Simulation summary

PbRb2Te2 (space group Ibam); DFT (PBEsol); cell volume (20 atoms): 909.2 Å³; volume per atom: 45.46 Å³
CuPtCo2 (space group Cm); DFT (PBEsol); volume of the conventional unit cell (8 atoms): 96.37 Å³
defect chalcopyrite magnesium gallium selenide; DFT (PBEsol); unit cell volume: 349.3 Å³; number of formula units Z: 2
Al11S16 (space group P-4m2); r2SCAN meta-GGA; unit-cell volume (27 atoms): 493.3 Å³
AlV8 (space group C2/m); r2SCAN meta-GGA; unit cell volume (18 atoms): 244.1 Å³
USrRa4O8 (space group C2/m); r2SCAN meta-GGA; volume of the unit cell (Z = 2): 563.6 Å³
Co3CuAl3 (space group R3m); EAM (force field) (remark: doubtful: it relaxed to a cell whose proportions differ from the given one's by over 8%); unit-cell volume (hexagonal axes, 21 atoms): 282.2 Å³
YCO (space group C2/m); DFT (PBEsol); unit cell volume: 166.1 Å³; number of atoms in the cell: 12